Compound & Symmetry & Method & Result \\
\hline
o-silicon diphosphide & Pbam & r2SCAN+rVV10 & hole effective mass along a 0.71 m_e; hole effective mass along b 1.1 m_e; hole effective mass along c 1.3 m_e \\
RbCuMgTe2 & Cmme & r2SCAN+rVV10 & hole effective mass along b 1.5 m_e; hole effective mass along a 1.9 m_e; hole effective mass along c 1.9 m_e \\
SrPdPtO$_6$ & P312 & r2SCAN & m$_h$* (ab plane) 5.3 m_e; hole effective mass along c 37 m_e \\
MgScGaS$_4$ & Imma & r2SCAN & hole effective mass along a 0.75 m_e; hole effective mass along c 0.95 m_e; hole effective mass along b 1.2 m_e \\
BaCaFe4O8 & P-31m & r2SCAN+U & m$_h$* (ab plane) 7.6 m_e; hole effective mass along c 3.9 m_e \\
Rb$_2$TlInO$_4$ & P2/m & r2SCAN & hole mass along an axis tilted 18° from [10−1] 1.1 m_e; hole effective mass along b 2.9 m_e; hole mass along an axis tilted 10° from [101] 4.3 m_e \\
Na3Y3MnS8 & R-3m & r2SCAN & m$_h$* (ab plane) 0.73 m_e; hole effective mass along c 8.5 m_e \\
C$_{12}$H$_{16}$Cu$_3$N$_{16}$O$_2$ & C2/m & r2SCAN+rVV10 & hole effective mass along a 14 m_e; hole effective mass along b 43 m_e \\